Calculated properties

When mobile electrons in monoclinic Na₅Hf₂F₁₃ (C2/m, #12) is calculated with HSE06+SOC, the Seebeck coefficient at 300 K (doping 1e+18 per cm³) is -432 μV/K, the Seebeck coefficient at 300 K (doping 1e+19 per cm³) is -238 μV/K, the Seebeck coefficient at 300 K (doping 1e+20 per cm³) is -89 μV/K and the Seebeck coefficient at 300 K (doping 1e+21 per cm³) is -36 μV/K. When mobile holes (h⁺) in tetragonal potassium hexachlorostannate is calculated with HSE06+SOC, the Seebeck coefficient at 300 K (doping 1e+18 per cm³) is 690 μV/K, the Seebeck coefficient at 300 K (doping 1e+19 per cm³) is 493 μV/K, the Seebeck coefficient at 300 K (doping 1e+20 per cm³) is 300 μV/K and the Seebeck coefficient at 300 K (doping 1e+21 per cm³) is 135 μV/K. We ran r2SCAN+SOC on electrons in Mg3Hg2Se5 (I-4m2) and found that its Seebeck coefficient at 300 K (doping 1e+18 per cm³) is -258 μV/K, its Seebeck coefficient at 300 K (doping 1e+19 per cm³) is -99 μV/K and its Seebeck coefficient at 300 K (doping 1e+20 per cm³) is -28 μV/K. We ran HSE06+SOC on mobile holes (h⁺) in gamma-indium monoselenide and found that its Seebeck coefficient at 300 K (doping 1e+18 per cm³) is 420 μV/K, its Seebeck coefficient at 300 K (doping 1e+19 per cm³) is 228 μV/K, its Seebeck coefficient at 300 K (doping 1e+20 per cm³) is 78 μV/K and its Seebeck coefficient at 300 K (doping 1e+21 per cm³) is 19 μV/K. When mobile electrons in orthorhombic Ti₇Sn₃O₂₀ (Cmmm, #65) is calculated with HSE06+SOC, the Seebeck coefficient at 300 K (doping 1e+18 per cm³) is -520 μV/K, the Seebeck coefficient at 300 K (doping 1e+19 per cm³) is -324 μV/K, the Seebeck coefficient at 300 K (doping 1e+20 per cm³) is -146 μV/K and the Seebeck coefficient at 300 K (doping 1e+21 per cm³) is -30 μV/K. When mobile electrons in monoclinic NaBr·2H₂O (P2₁/c, #14) is calculated with HSE06+SOC, the Seebeck coefficient at 300 K (doping 1e+18 per cm³) is -383 μV/K, the Seebeck coefficient at 300 K (doping 1e+19 per cm³) is -194 μV/K and the Seebeck coefficient at 300 K (doping 1e+20 per cm³) is -59 μV/K. We ran r2SCAN+SOC on mobile holes (h⁺) in monoclinic TlIn₃S₅ (C2/m, #12) and found that its Seebeck coefficient at 300 K (doping 1e+18 per cm³) is 610 μV/K, its Seebeck coefficient at 300 K (doping 1e+19 per cm³) is 412 μV/K, its Seebeck coefficient at 300 K (doping 1e+20 per cm³) is 214 μV/K and its Seebeck coefficient at 300 K (doping 1e+21 per cm³) is 62 μV/K. We ran r2SCAN+SOC on holes in ScPt2Si (Cmcm) (remark: The undoped crystal's own electrons and holes change the coefficient by 10 μV/K or more up to 10²¹ per cm³ at 300 K, up to 10²¹ at 600 K and up to 10²¹ at 900 K, and the second set's often at heavier doping and lower temperature too. Those values hang on the overlap, and on giving electrons and holes the same relaxation time) and found that its Seebeck coefficient at 300 K (doping 1e+18 per cm³) is 4 μV/K, its Seebeck coefficient at 300 K (doping 1e+19 per cm³) is 4 μV/K, its Seebeck coefficient at 300 K (doping 1e+20 per cm³) is 4 μV/K and its Seebeck coefficient at 300 K (doping 1e+21 per cm³) is 3 μV/K. We ran r2SCAN+SOC on mobile electrons in trigonal BaAgRhF₆ (P312, #149) (remark: The electrons are so heavy that they may hop rather than move in bands, which the calculation assumes) and found that its Seebeck coefficient at 300 K (doping 1e+18 per cm³) is -754 μV/K, its Seebeck coefficient at 300 K (doping 1e+19 per cm³) is -555 μV/K, its Seebeck coefficient at 300 K (doping 1e+20 per cm³) is -359 μV/K and its Seebeck coefficient at 300 K (doping 1e+21 per cm³) is -174 μV/K. We ran HSE06+SOC on mobile electrons in zinc-blende magnesium selenide and found that its Seebeck coefficient at 300 K (doping 1e+18 per cm³) is -293 μV/K, its Seebeck coefficient at 300 K (doping 1e+19 per cm³) is -120 μV/K and its Seebeck coefficient at 300 K (doping 1e+20 per cm³) is -31 μV/K. When holes in K2TiO3 (Cmcm) is calculated with r2SCAN+SOC, the Seebeck coefficient at 300 K (doping 1e+18 per cm³) is 688 μV/K, the Seebeck coefficient at 300 K (doping 1e+19 per cm³) is 491 μV/K, the Seebeck coefficient at 300 K (doping 1e+20 per cm³) is 297 μV/K and the Seebeck coefficient at 300 K (doping 1e+21 per cm³) is 141 μV/K. We ran r2SCAN+SOC on mobile electrons in monoclinic La₂GaN₃ (C2/c, #15) and found that its Seebeck coefficient at 300 K (doping 1e+18 per cm³) is -543 μV/K, its Seebeck coefficient at 300 K (doping 1e+19 per cm³) is -348 μV/K, its Seebeck coefficient at 300 K (doping 1e+20 per cm³) is -180 μV/K and its Seebeck coefficient at 300 K (doping 1e+21 per cm³) is -68 μV/K. When electrons in Mg4TeSe3 (R3m) is calculated with HSE06+SOC, the Seebeck coefficient at 300 K (doping 1e+18 per cm³) is -293 μV/K, the Seebeck coefficient at 300 K (doping 1e+19 per cm³) is -121 μV/K and the Seebeck coefficient at 300 K (doping 1e+20 per cm³) is -31 μV/K. When mobile holes (h⁺) in rhombohedral RbBiS₂ (R-3m, #166) is calculated with HSE06+SOC, the Seebeck coefficient at 300 K (doping 1e+18 per cm³) is 772 μV/K, the Seebeck coefficient at 300 K (doping 1e+19 per cm³) is 574 μV/K, the Seebeck coefficient at 300 K (doping 1e+20 per cm³) is 376 μV/K and the Seebeck coefficient at 300 K (doping 1e+21 per cm³) is 182 μV/K. We ran HSE06+SOC on holes in Y2MgPdO6 (P21/c) and found that its Seebeck coefficient at 300 K (doping 1e+18 per cm³) is 661 μV/K, its Seebeck coefficient at 300 K (doping 1e+19 per cm³) is 463 μV/K, its Seebeck coefficient at 300 K (doping 1e+20 per cm³) is 274 μV/K and its Seebeck coefficient at 300 K (doping 1e+21 per cm³) is 122 μV/K. We ran r2SCAN+SOC on mobile holes (h⁺) in NZP-type CdZr₄(PO₄)₆ and found that its Seebeck coefficient at 300 K (doping 1e+18 per cm³) is 627 μV/K, its Seebeck coefficient at 300 K (doping 1e+19 per cm³) is 428 μV/K, its Seebeck coefficient at 300 K (doping 1e+20 per cm³) is 231 μV/K and its Seebeck coefficient at 300 K (doping 1e+21 per cm³) is 47 μV/K.